First-principles data

* Ba4IrO6 (barium iridium oxide) (space group R-3c): DFT-r2SCAN (remark: other calculations of this phase find no net moment) net magnetic moment 1.00 μB per formula unit
* HgBeTe2 (space group I-42d): DFT-r2SCAN total spin moment 0.00 μB per formula unit